Simulation summary

MACE-MPA-0 (machine-learned potential) run on ScAgGa₂ (space group P4/mmm) finished: lowest zone-center optical phonon frequency (negative if imaginary) = 83.53 cm^-1
r2SCAN run on CaLa₂Si₂ (space group P4/mbm) finished: G = 43.5 GPa, modulus of elasticity = 105 GPa, Poisson ratio (ν) = 0.20, mass per unit volume = 4.48 g/cm3, bulk modulus under hydrostatic loading = 59.0 GPa, universal anisotropy index A^U = 0.16
HSE06 with spin–orbit coupling run on LaBS₃ (space group Pna2₁), mobile holes (h⁺) finished: Seebeck coefficient at 600 K and a carrier concentration of 1e+18 cm⁻³ = 788 uV/K, Seebeck coefficient at 600 K and a carrier concentration of 1e+19 cm⁻³ = 590 uV/K, Seebeck coefficient at 600 K and a carrier concentration of 1e+20 cm⁻³ = 392 uV/K, Seebeck coefficient at 600 K and a carrier concentration of 1e+21 cm⁻³ = 195 uV/K
r2SCAN+U run on K₂FeO₄ (space group Pnma) finished: C11 = 61.3 GPa, C12 = 23.2 GPa, C13 = 21.1 GPa, C22 = 49.0 GPa, C23 = 17.1 GPa, C33 = 53.1 GPa
r2SCAN run on BaCa₂Ag₂ (space group Cmc2₁) finished: Bader partial charge averaged over Ba sites = 1.12 e, Bader partial charge averaged over Ca sites = 1.20 e, Bader partial charge averaged over Ag sites = -1.76 e
r2SCAN+U run on GdCoTeO₆ (space group P-31c) finished: nearest-neighbour bond length d(Co–O) = 1.91 Å, nearest-neighbour bond length d(Te–O) = 1.93 Å, nearest-neighbour bond length d(Gd–O) = 2.33 Å
r2SCAN run on La₂Mg₄CuAg (space group Amm2) finished: electronic density of states at the Fermi level N(E_F) = 0.56 per eV per atom
r2SCAN run on PuMoB₄ (space group Pbam) finished: ρλ along the worst axis = 352 ×10⁻¹⁶ Ω m²
r2SCAN run on Cu₂VO₃(PO₄) (space group Cm), (010) slab, terminated by Cu over 2 O finished: calculated band gap energy at the crystal face = 1.10 eV
r2SCAN+DMFT at 600 K with U = 6.4 eV, J = 0.82 eV and a fixed double counting, paramagnetic run on NbWMn4 (space group P63mc), u: 6.4, j: 0.82, double counting: fixed, bands: r2scan, kelvin: 600 finished: E_g (DMFT, paramagnetic) = 0.0 eV, largest long-lived local moment of the paramagnet along a single axis from dynamical mean-field theory = 1.03 μB, largest single-axis instantaneous local moment from dynamical mean-field theory = 2.33 μB
r2SCAN+rVV10 with HSE06 band edges run on HfSe₃(101)/PdSe(001) interface finished: barrier height for holes going from the film to the substrate = 0.232 eV, barrier height for electrons going from the substrate to the film = 0.151 eV
r2SCAN+U run on Sr5La5CuNi4O20 (space group P1) finished: local magnetic moment on Cu = -0.83 μB
HSE06 run on Ag3CrF7 (space group Cmmm) finished: magnitude of the largest Cr magnetic moment within atomic spheres = 2.40 μB, magnitude of the largest Ag magnetic moment within atomic spheres = 0.32 μB, magnitude of the largest F magnetic moment within atomic spheres = 0.12 μB
SOGGA run on LiNaHgF₆ (space group P312) finished: volume per atom = 12.8 Å^3/atom
r2SCAN with HSE06 band edges run on RbZnBe₃F₉ (space group P-6c2), Tb-on-Zn substitution finished: zero-phonon line energy E_ZPL for capture of a hole by the defect with charge 0 = 6.58 eV, d_FC (hole capture, initial charge state 0) = 3.16 eV, average vibrational quantum for hole capture by a center of charge 0 = 43 meV, lower-bound Huang-Rhys factor for capture of a hole by the defect with charge 0 = 74.2, classical barrier height E_b for nonradiative h⁺ capture at q = 0 = 0.92 eV, peak photon energy emitted if hole capture by the 0 charge state is radiative = 3.42 eV
HSE06 with spin–orbit coupling run on MgCdSn₂P₄ (space group I-4) finished: electrical conductivity per relaxation time σ/τ of the undoped material at 900 K = 0.00012 ×10¹⁸ per Ω m s
HSE06 run on W₃Ni₂ (space group C2/m) finished: lowest zone-center optical phonon frequency (negative if imaginary) = 93.45 cm^-1
r2SCAN run on Ca2ZrTiSi2O10 (space group P-1) finished: incompressibility = 126 GPa
r2SCAN run on BaSiF₆ (space group R-3m) finished: incompressibility = 62 GPa
LDA+SOC run on Sc3As2Se (space group P-3m1), on the lattice of Sc3As2S finished: electronic density of states near the Fermi level (within about 0.2 eV) = 0.288 states/eV per atom
r2SCAN run on Au₁₂In₃Sn (space group P4/mmm) finished: mass per unit volume = 15.82 g/cm3, mean nearest-neighbour (NN) spacing = 2.957 Å, unit-cell parameter a = 4.184 Å, c-axis lattice parameter = 16.95 Å, avg. NN distance at the Au site (12 neighbors) = 2.971 Å
HSE06 with spin–orbit coupling run on CaNb₂O₃(PO₄)₂ (space group C2/c), mobile holes (h⁺) finished: maximum PF/τ at 300 K = 4.8 ×10¹⁰ W/(m K² s)
r2SCAN+rVV10 run on Dy6MgSc2HfS14 (space group Pm) finished: mass per unit volume = 5.69 g/cm3, energy relative to competing phases = 18 meV per atom, Fermi-level density of states = 0.09 per eV per atom
r2SCAN+rVV10 with HSE06 band edges run on Fm-3m YB12(110) on Fd-3m Ca2Nb2O7(110) (remark: this method failed a lab check: a barrier's change between two metals on one substrate) finished: Schottky barrier Φ_n = 0.42 eV, Schottky barrier Φ_p = 2.51 eV